NdCrAsO (P4/nmm) was studied in r²SCAN, where its avg. Bader vol. (Nd) equals 17.7 Å^3, its avg. Bader vol. (Cr) equals 13.6 Å^3, its avg. Bader vol. (As) equals 28.1 Å^3 and its avg. Bader vol. (O) equals 13.1 Å^3.
Within r²SCAN, Sr2Ca (I4/mmm) is found to have a V/N of 52 Å3/atom.
ordered In₀.₇₅Ga₁.₂₅O₃ (Ia3̄d, cubic) was studied in HSE06, where its ΔHf equals -1.8 eV/atom.
Cd₂SnTe₄Tl₂ (C2/m, monoclinic) was studied in PBEsol, where its ΔHf equals -0.3 eV/atom.